Calculated properties

Fe3Co2Ni7 (space group C2) (-2% biaxial strain in the (001) plane) was studied in HSE06, where its computed VBM–CBM gap equals 0.00 eV. A neutral C monovacancy (site 1 of 2) in Ge2Si2C (space group Cm, no. 8) (50-atom supercell, referenced to the pure elements) was studied in HSE06 (remark: doubtful: it includes the strain energy of another functional's geometry), where its energy of formation equals 0.91 eV. BaScAu2Sb2 (space group P-3m1, no. 164) was studied in r²SCAN+rVV10, where its mean Ba Bader volume equals 28.2 Å3, its mean Sc Bader volume equals 12.1 Å3, its mean Au Bader volume equals 26.9 Å3 and its mean Sb Bader volume equals 30.3 Å3. Within r²SCAN+U and HSE06, CaW2O6 (space group C2/m) is found to have a clamped-ion dielectric permittivity ε(∞) of 4.59, an ionic contribution to the dielectric constant of 10.5, a refr. index of 2.14, a birefringence of 0.608, a below-gap reflectance of 0.132 and an electronic dipole polarizability of 15.5 Å³ per formula unit.